Simulation summary

- SrAg2CuF6 [P21/c]: r²SCAN total spin moment per formula unit 1.0 μB